Calculated properties

CuAs<sub>2</sub>Cl (R3m) by r2SCAN+rVV10 -> cell volume (hexagonal axes) 244.9 Å³, number of atoms in the cell 12, volume per atom 20.41 Å³
VNbO<sub>4</sub> (Cmmm) by PBE -> cell volume 133.8 Å³, number of atoms in the cell 12